Computed values

formula & symmetry & functional & remark & formation energy per atom [eV atom⁻¹] & expt. \\
\hline
Cs2LiRhH6 & P-3m1 & r²SCAN & - & -0.5 & - \\
intermetallic Y$_{2}$Cu$_{3}$Ga$_{5}$ & Ibam, no. 72 & r²SCAN & - & -0.5 & - \\
intermetallic Ti$_{6}$NbV$_{2}$Zn$_{3}$ & Cmmm, no. 65 & r²SCAN & - & -0.1 & - \\
titanium(II) selenide & P2$_{1}$/m, no. 11 & r²SCAN+rVV10 & - & -1.2 & TiSe (phase not stated): formation enthalpy = -1.15 eV/atom (298.15 K, provisional value, uncertainty 42 kJ/mol, phase homogeneity range uncertain, calorimetry) \\
ZnAl$_{2}$GeO$_{6}$ & P$\bar{6}$m2, no. 187 & AM05 & doubtful: it includes the strain energy of another functional's geometry & -1.9 & - \\
chromium carbide Cr$_{23}$C$_{6}$ & Fm$\bar{3}$m, no. 225 & r²SCAN+D4 & - & 0.1 & formation enthalpy = -327 kJ/mol (298 K) \\
In5C3N & P63mc & PET-MAD-S 1.6+D3(BJ) (machine-learned potential) & - & 0.7 & - \\
juangodoyite Na2Cu(CO3)2 & P21/c & r²SCAN+U & - & -1.7 & - \\
Nb5TaC3N3 & P3m1 & r²SCAN & - & -0.8 & - \\
K$_{5}$AtO$_{6}$ & C2/m, no. 12 & r²SCAN & - & -1.3 & - \\
intermetallic BaAl$_{2}$Sn$_{2}$ & I4/mmm, no. 139 & HSE & doubtful: it relaxed to a cell whose proportions differ from the given one's by over 8% & -0.3 & - \\
Zn3BeSe4 & I-42m & HSE & - & -0.9 & - \\